HSE06 predicts that PrAsO4 [#88] (remark: 4f levels left out) has a calculated energy gap of 6.30 eV. HSE06 predicts that RbCsZnO2 [#107] has a calculated energy gap of 3.34 eV. HSE06 gives Rb2NaSrCl5 [#36] a calculated energy gap of 6.22 eV. LC-ωPBE gives SrCdW2O8 [#82] a calculated energy gap of 10.17 eV. DD-r2SCANH with spin-orbit coupling predicts that Mg2TaN3 [C2/m] has a calculated energy gap of 2.35 eV. PBEsol predicts that C4H12Cl2CoN20 [P4nc] (at 8 GPa) has a calculated energy gap of 0.67 eV. HSE12s+SOC gives a thin (001)-oriented layer of ThC (with a thickness of about 8 Å) a calculated energy gap of 0.00 eV. r2SCAN gives FrRh(SO4)2 [#2] a calculated energy gap of 2.04 eV. HSE06 predicts that Ba4Bi3ReO12 [#161] has a calculated energy gap of 1.97 eV. r2SCAN gives La4RhIn3 [#123] a calculated energy gap of 0.00 eV. r2SCAN0 gives Cd2Al8As7PS2 [#6] a calculated energy gap of 3.12 eV. HSE06 predicts that GdPtP [P-6m2] has a calculated energy gap of 0.00 eV. TM gives K2PdO2 [#71] a calculated energy gap of 1.61 eV. r2SCAN gives Ca2PdRh [#225] a calculated energy gap of 0.00 eV. HSE06 gives a random alloy of Ge0.5Sn0.5 [Fd-3m] a calculated energy gap of 0.00 eV. HSE06 predicts that Sc3O4F [#12] has a calculated energy gap of 6.18 eV. r2SCAN predicts that LaAg8In3 [#156] has a calculated energy gap of 0.00 eV. LDA gives CrCu3Te4 [#215] a calculated energy gap of 0.00 eV. PBEsol+SOC gives V6PdSb [#200] a calculated energy gap of 0.00 eV. r2SCAN gives TiCoGe [#189] (at a pressure of 10 GPa) a calculated energy gap of 0.00 eV. BEEF-vdW gives Hf2Rh [#139] a calculated energy gap of 0.00 eV. In the lab, Hf2Rh (Ti2Ni type, Fd-3m) shows a band gap of 0 eV (a metal, no gap). HSE06 predicts that CaMgGe [P63/mmc] has a calculated energy gap of 0.00 eV. HSE06 gives Sr4Zr3O10 [#139] (+1% strain applied along the [110] axis) a calculated energy gap of 4.74 eV. HSE06 gives Ga5P2AsSb2 [#119] (ε_biax = -1% in the (001) plane) a calculated energy gap of 1.07 eV.